crystal  space group  system  method  result
Ti3Sn  Cmcm  -  PET-MAD-S 1.6 (machine-learned potential)  volume 18.0 A^3/atom
Sb₂Sr(100) surface  #11  Sr-terminated, with Sb beneath  r²SCAN+rVV10  outward relaxation of surface Sr atoms relative to the slab center -0.37 Å